Computed values

Calculations on InGa2AlS6 [C2/c] with r2SCAN+SOC yield a S_undoped(900 K) of -721 μV/K.

Calculations on LaRhC2 [P41] with HSE06+SOC yield a Seebeck coefficient along a at zero doping and T = 300 K of 148 μV/K, a Seebeck coefficient along a at zero doping and T = 600 K of 103 μV/K, a Seebeck coefficient along a at zero doping and T = 900 K of 70 μV/K, an undoped c-axis Seebeck coefficient at 300 K of -421 μV/K, an undoped c-axis Seebeck coefficient at 600 K of -275 μV/K and an undoped c-axis Seebeck coefficient at 900 K of -213 μV/K.

With HSE06+SOC, we obtain for AgInS2 [R-3m] a S_undoped(600 K) of -112 μV/K and a S_undoped(900 K) of -67 μV/K.

Calculations on Hg3BeTe4 [I-42m] with r2SCAN+SOC (remark: The undoped crystal's own electrons and holes change the coefficient by 10 μV/K or more up to 10¹⁹ per cm³ at 600 K and up to 10¹⁹ at 900 K, and the second set's often at heavier doping and lower temperature too. Those values, of which some even have their sign reversed, hang on the gap, and on giving electrons and holes the same relaxation time. r2SCAN usually makes a gap too narrow. HSE06 gives these bands a gap of 0.60 eV) yield a S_undoped(300 K) of -319 μV/K, a S_undoped(600 K) of -167 μV/K and a S_undoped(900 K) of -120 μV/K.

Calculations on NaPd3Si2 [Imm2] with r2SCAN+SOC (remark: The undoped crystal's own electrons and holes change the coefficient by 10 μV/K or more up to 10²¹ per cm³ at 300 K, up to 10²¹ at 600 K and up to 10²¹ at 900 K, and the second set's often at heavier doping and lower temperature too. Those values, of which some even have their sign reversed, hang on the overlap, and on giving electrons and holes the same relaxation time. HSE06 gives these bands no gap) yield a S_undoped(300 K) of -9 μV/K, a S_undoped(600 K) of -14 μV/K and a S_undoped(900 K) of -18 μV/K.

Calculations on Bi2Ge3Se6 [R3m] with r2SCAN+SOC (remark: The undoped crystal's own electrons and holes change the coefficient by 10 μV/K or more up to 10²⁰ per cm³ at 300 K, up to 10²¹ at 600 K and up to 10²¹ at 900 K, and the second set's often at heavier doping and lower temperature too. Those values, of which some even have their sign reversed, hang on the overlap, and on giving electrons and holes the same relaxation time. r2SCAN can close a real gap. HSE06 gives these bands no gap) yield a Seebeck coefficient along a at zero doping and T = 900 K of -13 μV/K.

Calculations on monoclinic AgSbS2 [C2/c] with r2SCAN+SOC yield an undoped Seebeck coefficient along the third-best conducting direction at 900 K of 329 μV/K.

With r2SCAN+SOC, we obtain for LiP5 [Pna21] a Seebeck coefficient along b at zero doping and T = 900 K of 113 μV/K and an undoped c-axis Seebeck coefficient at 900 K of -583 μV/K.

With HSE06+SOC, we obtain for CuAlGeTe4 [I-4] a S_undoped(300 K) of 67 μV/K, a S_undoped(600 K) of -3 μV/K and a S_undoped(900 K) of 7 μV/K.

Calculations on Ag(XeF2)2(PF6) [I4/mcm] with r2SCAN+SOC yield a S_undoped(900 K) of 341 μV/K.

Calculations on LaTiAsO2 [Cmcm] with HSE06+SOC yield an undoped c-axis Seebeck coefficient at 300 K of -5 μV/K, an undoped c-axis Seebeck coefficient at 600 K of 14 μV/K and an undoped c-axis Seebeck coefficient at 900 K of 31 μV/K.

With r2SCAN+SOC, we obtain for Te [R-3] (remark: The undoped crystal's own electrons and holes change the coefficient by 10 μV/K or more up to 10¹⁸ per cm³ at 600 K and up to 10²⁰ at 900 K, and the second set's often at heavier doping and lower temperature too. Those values hang on the gap, and on giving electrons and holes the same relaxation time. r2SCAN usually makes a gap too narrow. HSE06 gives these bands a gap of 0.77 eV) a Seebeck coefficient along a at zero doping and T = 300 K of -15 μV/K, a Seebeck coefficient along a at zero doping and T = 600 K of 44 μV/K, a Seebeck coefficient along a at zero doping and T = 900 K of 56 μV/K, an undoped c-axis Seebeck coefficient at 300 K of -9 μV/K, an undoped c-axis Seebeck coefficient at 600 K of -39 μV/K and an undoped c-axis Seebeck coefficient at 900 K of -46 μV/K.

Calculations on Cs2Se3 [Cmc21] with r2SCAN+SOC (remark: The undoped crystal's own electrons and holes change the coefficient by 10 μV/K or more up to 10¹⁹ per cm³ at 900 K, and the second set's often at heavier doping and lower temperature too. Those values, of which some even have their sign reversed, hang on the gap, and on giving electrons and holes the same relaxation time. r2SCAN usually makes a gap too narrow. HSE06 gives these bands a gap of 1.63 eV) yield a S_undoped(600 K) of -785 μV/K and a S_undoped(900 K) of -573 μV/K.

Calculations on TlAlSe2 [I4/mcm] with HSE06+SOC yield a S_undoped(600 K) of -185 μV/K and a S_undoped(900 K) of -144 μV/K.

With r2SCAN+SOC, we obtain for Sn7GeO16 [Immm] a S_undoped(900 K) of -822 μV/K.

Calculations on CaGa2As2 [R-3m] with r2SCAN+SOC (remark: The undoped crystal's own electrons and holes change the coefficient by 10 μV/K or more up to 10¹⁹ per cm³ at 600 K and up to 10¹⁹ at 900 K, and the second set's often at heavier doping and lower temperature too. Those values hang on the gap, and on giving electrons and holes the same relaxation time. r2SCAN usually makes a gap too narrow. HSE06 gives these bands a gap of 0.38 eV) yield a S_undoped(300 K) of 98 μV/K, a S_undoped(600 K) of 23 μV/K and a S_undoped(900 K) of -5 μV/K.

With HSE06+SOC, we obtain for AgCuIn2S4 [I-42m] a S_undoped(600 K) of -622 μV/K and a S_undoped(900 K) of -401 μV/K.

Calculations on MgZrPt2Sb2 [I-42d] with r2SCAN+SOC (remark: The undoped crystal's own electrons and holes change the coefficient by 10 μV/K or more up to 10¹⁹ per cm³ at 600 K and up to 10¹⁹ at 900 K, and the second set's often at heavier doping and lower temperature too. Those values hang on the gap, and on giving electrons and holes the same relaxation time. HSE06 gives these bands a gap of 0.46 eV) yield a Seebeck coefficient along a at zero doping and T = 300 K of -172 μV/K, a Seebeck coefficient along a at zero doping and T = 600 K of -16 μV/K, a Seebeck coefficient along a at zero doping and T = 900 K of 43 μV/K, an undoped c-axis Seebeck coefficient at 300 K of -36 μV/K, an undoped c-axis Seebeck coefficient at 600 K of -17 μV/K and an undoped c-axis Seebeck coefficient at 900 K of 52 μV/K.

With r2SCAN+SOC, we obtain for BaYAuTeSe2 [Cmcm] (remark: The undoped crystal's own electrons and holes change the coefficient by 10 μV/K or more up to 10¹⁸ per cm³ at 900 K, and the second set's often at heavier doping and lower temperature too. Those values hang on the gap, and on giving electrons and holes the same relaxation time. r2SCAN usually makes a gap too narrow. HSE06 gives these bands a gap of 1.43 eV) a Seebeck coefficient along a at zero doping and T = 600 K of 128 μV/K, a Seebeck coefficient along a at zero doping and T = 900 K of 30 μV/K, a Seebeck coefficient along b at zero doping and T = 600 K of -907 μV/K, a Seebeck coefficient along b at zero doping and T = 900 K of -682 μV/K, an undoped c-axis Seebeck coefficient at 600 K of 506 μV/K and an undoped c-axis Seebeck coefficient at 900 K of 357 μV/K.

With HSE06+SOC, we obtain for Ba2YInTe5 [Cmc21] a S_undoped(600 K) of -452 μV/K and a S_undoped(900 K) of -334 μV/K.

Calculations on Cu2MoO4 [Fddd] with r2SCAN+SOC yield a S_undoped(900 K) of 354 μV/K.

With r2SCAN+SOC, we obtain for Cu2InGaS4 [I-4] (remark: The undoped crystal's own electrons and holes change the coefficient by 10 μV/K or more up to 10¹⁹ per cm³ at 900 K, and the second set's often at heavier doping and lower temperature too. Those values hang on the gap, and on giving electrons and holes the same relaxation time. r2SCAN usually makes a gap too narrow. HSE06 gives these bands a gap of 1.67 eV) a Seebeck coefficient along a at zero doping and T = 600 K of -489 μV/K, a Seebeck coefficient along a at zero doping and T = 900 K of -319 μV/K, an undoped c-axis Seebeck coefficient at 600 K of -458 μV/K and an undoped c-axis Seebeck coefficient at 900 K of -294 μV/K.

Calculations on AlTe [P63/mmc] with HSE06+SOC yield a Seebeck coefficient along a at zero doping and T = 900 K of -526 μV/K.

Calculations on rhombohedral Bi2Te3 [R-3m] with HSE06+SOC yield a Seebeck coefficient along a at zero doping and T = 600 K of -16 μV/K, an undoped c-axis Seebeck coefficient at 300 K of 283 μV/K, an undoped c-axis Seebeck coefficient at 600 K of 232 μV/K and an undoped c-axis Seebeck coefficient at 900 K of 196 μV/K.